Calculated properties

B1WC run on InGaAlN₃ (P3m1, No. 156), -3% biaxial strain in the (11-20) plane finished: computed smallest valence-to-conduction band gap at the same k-point = 2.015 eV